{"formula": "Ag2GeS2Se", "sg": "#36", "case": "(110) facet, 18.0 Å thick film", "xc": "HSE", "computed band gap [eV]": 1.84}
{"formula": "Bi2PuLi2Na", "sg": "#164", "xc": "r2SCAN+rVV10", "electric field gradient (EFG) Vzz at sodium nuclei [×10²¹ V/m²]": -0.15, "ηQ(Na)": 0.07, "magnitude of the Na quadrupole coupling constant [MHz]": 0.377, "highest-frequency Na NQR line [MHz]": 0.189, "electric field gradient (EFG) Vzz at lithium nuclei [×10²¹ V/m²]": 0.04, "ηQ(Li)": 0.00}